DFT results

Calculations on wurtzite SiGe with GGA-PBEsol yield a calculated band gap Eg of 0.35 eV. In the lab, Si0.5Ge0.5 (alloy, amorphous) shows an optical gap of 1.45 eV (film, hydrogenated a-Si,Ge:H, about 50 at.% Ge, glow discharge, Tauc plot).
With HSE, we obtain for Cs2 H2 Po1 (space group C2/c) a calculated band gap Eg of 3.20 eV.
Calculations on Ce2 Cu1 Rb1 S4 (space group Cmcm) with HSE yield a calculated band gap Eg of 2.02 eV.
With HSE, we obtain for Bi2CmO4At (space group P4/mmm) a calculated band gap Eg of 1.17 eV.